Within DFT-r2SCAN, Ba2Au3AlSn4 [P-4m2] is found to have a number of 5p electrons per barium atom in filled states of 6.0, an occupied Ba 5p band center relative to the Fermi level of -13.80 eV, a number of 5d electrons per gold atom in filled states of 9.7, an occupied Au 5d band center relative to the Fermi level of -4.89 eV, a number of 3p electrons per aluminum atom in filled states of 2.2 and an occupied Al 3p band center relative to the Fermi level of -3.81 eV.
Zr5Zn3In [P63/mcm] was studied in DFT-r2SCAN, where its number of 4d electrons per zirconium atom in filled states equals 3.4, its occupied Zr 4d band center relative to the Fermi level equals -1.58 eV, its number of 3d electrons per zinc atom in filled states equals 9.9, its occupied Zn 3d band center relative to the Fermi level equals -7.21 eV, its number of 5s electrons per indium atom in filled states equals 1.2 and its occupied In 5s band center relative to the Fermi level equals -6.16 eV.
Within r2SCAN+rVV10, Cs6BaBr8 [R-3] is found to have a number of 5p electrons per cesium atom in filled states of 6.0, an occupied Cs 5p band center relative to the valence band maximum of -6.58 eV, a number of 5p electrons per barium atom in filled states of 6.0, an occupied Ba 5p band center relative to the valence band maximum of -11.06 eV, a number of 4p electrons per bromine atom in filled states of 5.8 and an occupied Br 4p band center relative to the valence band maximum of -0.67 eV.
C12H8INO2 [Fdd2] was studied in r2SCAN+rVV10, where its number of 2p electrons per carbon atom in filled states equals 2.8, its occupied C 2p band center relative to the valence band maximum equals -4.92 eV, its number of 1s electrons per hydrogen atom in filled states equals 0.7, its occupied H 1s band center relative to the valence band maximum equals -6.05 eV, its number of 2p electrons per oxygen atom in filled states equals 4.4 and its occupied O 2p band center relative to the valence band maximum equals -3.93 eV.
Within DFT-r2SCAN, RhPdAs [F-43m] is found to have a number of 4p electrons per arsenic atom in filled states of 3.4 and an occupied As 4p band center relative to the Fermi level of -5.61 eV.
La4RuSn3 [Pmm2] was studied in DFT-r2SCAN, where its number of 5d electrons per lanthanum atom in filled states equals 2.1, its occupied La 5d band center relative to the Fermi level equals -1.75 eV, its number of 4f electrons per lanthanum atom in filled states equals 0.2, its occupied La 4f band center relative to the Fermi level equals -1.51 eV, its number of 4d electrons per ruthenium atom in filled states equals 7.4 and its occupied Ru 4d band center relative to the Fermi level equals -2.02 eV.
V6Mn5Ru [Immm] was studied in DFT-r2SCAN, where its number of 3d electrons per vanadium atom in filled states equals 3.9, its occupied V 3d band center relative to the Fermi level equals -2.11 eV, its number of 3d electrons per manganese atom in filled states equals 5.8, its occupied Mn 3d band center relative to the Fermi level equals -2.61 eV, its number of 4d electrons per ruthenium atom in filled states equals 7.3 and its occupied Ru 4d band center relative to the Fermi level equals -3.46 eV.
RbTlHg2F8 [P2/m] was studied in DFT-r2SCAN, where its number of 4p electrons per rubidium atom in filled states equals 6.0, its occupied Rb 4p band center relative to the valence band maximum equals -6.78 eV, its number of 6s electrons per thallium atom in filled states equals 0.7, its occupied Tl 6s band center relative to the valence band maximum equals -5.03 eV, its number of 6p electrons per thallium atom in filled states equals 0.5 and its occupied Tl 6p band center relative to the valence band maximum equals -2.97 eV.